## BaAlBO3F2 (P-62c, No. 190)
PBE+D3(BJ) results
cell volume V (Z = 2): 198.8 Å³

## Cs2MgSb (cesium magnesium antimonide) (R3m, No. 160)
r2SCAN results
unit cell volume (hexagonal axes, Z = 3): 683.2 Å³

## intermetallic PdNi2Ga (P4/mmm, No. 123)
HSE06 results
remark: doubtful: it relaxed to a cell whose proportions differ from the given one's by over 8%
unit cell volume (4 atoms): 51.72 Å³

## TiMnIrRu (P42/mmc)
MS1 results
unit cell volume (8 atoms): 112.2 Å³

## La3WO6(BO3) (P63)
r2SCAN results
conventional cell volume (28 atoms): 380.0 Å³

## Sc4Hf8Ta4C15 (scandium hafnium tantalum carbide) (P2/m, No. 10)
r2SCAN results
volume of the unit cell: 387.8 Å³
number of atoms in the cell: 31
volume per atom: 12.51 Å³

## YCdAsO (P4/nmm, No. 129)
HSE06 results
volume of the unit cell (8 atoms): 151.8 Å³

## Ge2BiSbSe5 (R3m, No. 160)
r2SCAN+rVV10 results
conventional cell volume (hexagonal axes): 703.6 Å³
number of formula units Z: 3

## K2NiF4-type Ba2PbO4
MACE-MPA-0 (machine-learned potential) results
unit cell volume (Z = 2): 258.2 Å³

## Sr7V8O24 (Pm-3m)
r2SCAN results
conventional cell volume: 443.4 Å³
number of formula units Z: 1

## Ca2GaGe (calcium gallium germanide) (Amm2, No. 38)
rev-vdW-DF2 results
conventional cell volume: 206.3 Å³
number of formula units Z: 2
volume per atom: 25.79 Å³

## B2O3 (P3_121, No. 152)
r2SCAN results
unit cell volume: 107.0 Å³
number of atoms in the cell: 15
volume per atom: 7.130 Å³

## intermetallic TiIrRhSn (I-4m2, No. 119)
r2SCAN results
volume of the conventional unit cell: 124.9 Å³
number of formula units Z: 2
volume per atom: 15.62 Å³

## Cs2PbClBr5 (I4mm)
LDA results
unit-cell volume (18 atoms): 575.8 Å³

## dhcp Co
PBEsol results
cell volume V: 41.38 Å³
number of atoms in the cell: 4

## Mg2GeSiO6 (R3)
SevenNet-0 (machine-learned potential) results
cell volume (hexagonal axes): 287.6 Å³
number of formula units Z: 3